Computed values

- monoclinic KCu(OH)₂ [P2₁/c, No. 14], (001) slab: r2SCAN+rVV10 surface energy 0.2 J/m²
- rhombohedral ordered Zr₀.₅Ti₀.₅N [R3̄m, No. 166], (112̄0) slab, 4.7 Å thick film: PBE surface energy 2.6 J/m²
- BaNiN [P42/mmc], (100) surface, another cut: r2SCAN+rVV10 surface energy 1.2 J/m²
- tetragonal Y₃Co₄Ge₂Si₂ [I4/mmm, No. 139], (001) slab: r²SCAN surface energy 0.7 J/m²